Calculated properties

[BEEF-vdW] W3Mo4 [Fmm2]: density of states within about 0.2 eV of the Fermi energy = 0.585 states/eV per atom
[r2SCAN] Ca4Ag3Ga [Pmm2]: reflectance at 450 nm = 58 %, reflectance at 550 nm = 66 %, reflectance at 633 nm = 66 %, reflectance at 650 nm = 68 %